First-principles data

At the HSE06+D3 level, GeSbTe (#52) shows a cell volume V of 719.0 Å³, a number of formula units Z of 8 and a volume per atom of 29.96 Å³. At the OFR2 level, Na2YBiO4 (sodium yttrium bismuth oxide) (#10) shows a cell volume V (8 atoms) of 113.5 Å³ and a volume per atom of 14.19 Å³. According to r2SCAN+rVV10, Sn2Sb2Se5 (P-3m1) has a cell volume V (9 atoms) of 243.9 Å³. At the r2SCAN+D4 level, Y2CI2 (#166) shows a cell volume V (hexagonal axes) of 409.5 Å³ and a number of formula units Z of 3.